{"compound": "Ca₃Mg₂P₈", "space_group": "C2/m", "method": "r2SCAN+rVV10", "cell volume V (26 atoms) [Å³]": 528.3}
{"compound": "BiPbZn₂", "space_group": "Pm", "method": "revPBE", "volume of the unit cell [Å³]": 100.4, "number of atoms in the cell": 4, "volume per atom [Å³]": 25.09}
{"compound": "Ga₂InP₃", "space_group": "Cmc2₁", "method": "PET-OMAD-S (machine-learned potential)", "cell volume [Å³]": 522.5, "number of formula units Z": 4}
{"compound": "Cl₅GaU", "space_group": "C2/c", "method": "r2SCAN+U", "unit-cell volume (28 atoms) [Å³]": 945.0}
{"compound": "KRhS₂", "space_group": "P-3m1", "method": "rev-vdW-DF2", "conventional cell volume (Z = 1) [Å³]": 80.97}
{"compound": "GdIr₄Pa", "space_group": "F-43m", "method": "DFT (r2SCAN)", "volume of the conventional unit cell [Å³]": 430.8, "number of formula units Z": 4, "volume per atom [Å³]": 17.95}
{"compound": "AlGaSb₂", "space_group": "R3m", "method": "SevenNet-l3i5 (machine-learned potential)", "cell volume (hexagonal axes) [Å³]": 359.5, "number of formula units Z": 3, "volume per atom [Å³]": 29.96}
{"compound": "Ag₅CuIn₂", "space_group": "Pmm2", "method": "PW91", "volume of the unit cell [Å³]": 148.2, "number of atoms in the cell": 8}
{"compound": "Al₃Zn", "space_group": "Cmmm", "method": "DFT (r2SCAN)", "cell volume V (8 atoms) [Å³]": 125.0}
{"compound": "LaCuSn", "space_group": "F-43m", "method": "DFT (LDA)", "cell volume V (Z = 4) [Å³]": 284.7}
{"compound": "SnPbS2", "space_group": "R-3m", "method": "DFT-PBE", "conventional cell volume (hexagonal axes) [Å³]": 318.8, "number of formula units Z": 3}
{"compound": "CaCuP", "space_group": "F-43m", "method": "DFT (r2SCAN)", "cell volume [Å³]": 239.9, "number of atoms in the cell": 12, "volume per atom [Å³]": 19.99}
{"compound": "Mg₆Se₅Te", "space_group": "C2/m", "method": "DFT (r2SCAN)", "unit cell volume (Z = 2) [Å³]": 515.2}
{"compound": "Pb5Mg2S5Se2", "space_group": "R3m", "method": "hybrid DFT (HSE06)", "conventional cell volume (hexagonal axes) [Å³]": 1041, "number of atoms in the cell": 42, "volume per atom [Å³]": 24.79}
{"compound": "Ti4Hg2InC3", "space_group": "R3m", "method": "DFT (r2SCAN)", "unit-cell volume (hexagonal axes) [Å³]": 439.2, "number of formula units Z": 3}
{"compound": "B₂CMoOs", "space_group": "P6₃mc", "method": "DFT-PBE", "unit cell volume [Å³]": 96.30, "number of atoms in the cell": 10, "volume per atom [Å³]": 9.630}
{"compound": "Ag₃In", "space_group": "Pmmn", "method": "PET-OMat-S (machine-learned potential)", "unit cell volume [Å³]": 152.1, "number of atoms in the cell": 8}
{"compound": "Ge3N2O3", "space_group": "Cmc21", "method": "WC", "conventional cell volume (Z = 4) [Å³]": 357.5}
{"compound": "BiCl3", "space_group": "P63/mmc", "method": "r2SCAN+rVV10", "cell volume V [Å³]": 257.9, "number of atoms in the cell": 8}
{"compound": "AuGa₃O₆", "space_group": "P2/m", "method": "DFT (r2SCAN)", "unit cell volume (Z = 1) [Å³]": 123.5}
{"compound": "C₂Nb₃", "space_group": "P6₃/mmc", "method": "DFT-PBEsol", "unit cell volume [Å³]": 130.4, "number of atoms in the cell": 10}
{"compound": "LiPd₂Y₆Zn₃", "space_group": "I4mm", "method": "hybrid DFT (HSE06)", "volume of the unit cell (24 atoms) [Å³]": 547.4}
{"compound": "Ru4Ag2Cu5Ni", "space_group": "Cm", "method": "PET-OMat-S (machine-learned potential)", "conventional cell volume [Å³]": 327.8, "number of formula units Z": 2}
{"compound": "Nb₈Pd", "space_group": "Fmmm", "method": "MACE-MPA-0 (machine-learned potential)", "volume of the conventional unit cell (Z = 4) [Å³]": 643.3}
{"compound": "LiNaO₂", "space_group": "P6₃/mmc", "method": "PET-OMAD-S (machine-learned potential)", "cell volume [Å³]": 83.65, "number of atoms in the cell": 8}
{"compound": "Mg₃Sr₅", "space_group": "P4/mmm", "method": "DFT (r2SCAN)", "unit cell volume (8 atoms) [Å³]": 334.6, "volume per atom [Å³]": 41.83}
{"compound": "Cu₂F₄Ni", "space_group": "Imma", "method": "PBE+U", "volume of the unit cell (Z = 4) [Å³]": 357.0}
{"compound": "Sn4GeSe5", "space_group": "I4", "method": "DFT-PBEsol", "unit cell volume [Å³]": 511.3, "number of formula units Z": 2}
{"compound": "AsSc₂Zn", "space_group": "Amm2", "method": "DFT (r2SCAN)", "cell volume V [Å³]": 151.8, "number of formula units Z": 2}
{"compound": "Si₃Sn", "space_group": "P3m1", "method": "DFT (r2SCAN)", "cell volume [Å³]": 93.80, "number of formula units Z": 1}
{"compound": "InSSeTl", "space_group": "P4/mmm", "method": "PET-OMAD-S (machine-learned potential)", "conventional cell volume (4 atoms) [Å³]": 96.09}
{"compound": "AuRbS₂", "space_group": "P4/mbm", "method": "r2SCAN+rVV10", "unit-cell volume (8 atoms) [Å³]": 207.0, "volume per atom [Å³]": 25.87}